Simulation summary

crystal	symmetry	functional	lowest optical phonon at the zone centre (negative if imaginary) [cm⁻¹]	mean linear thermal expansion coefficient at 300 K [10⁻⁶/K]	mean Grüneisen parameter at 300 K	heat capacity at constant pressure at 300 K [J/(mol K)]	entropy at 298.15 K [J/(mol K)]
Ni₂W	No. 71	DFT-r2SCAN	141.0	7.554	1.922	71.79	90.69